{"compound": "tetragonal scandium tungsten oxide Sc2WO6", "space_group": "P4_2/mnm, No. 136", "system": "C-on-O substitution (C_{O}), crystallographic position 8j, x/a = 0.31, y/b = 0.31, z/c = 0.35", "method": "r²SCAN with HSE06 band edges", "remark": "further charges may be stable", "no. of unpaired e⁻ (charge +4)": 0.00, "no. of unpaired e⁻ (charge +3)": 1, "no. of unpaired e⁻ (charge -2)": 0.00}
{"compound": "tetragonal TaCo2Cu intermetallic", "space_group": "P4/mmm, No. 123", "method": "r2SCAN", "maximum ρλ over the transport axes [×10⁻¹⁶ Ω m²]": 60.0}